Simulation summary

We ran DFT (r2SCAN) on In$_2$GaAl$_3$As$_6$ [P31m] and found that its unit cell volume (Z = 1) is 295.0 Å³ and its volume per atom is 24.58 Å³.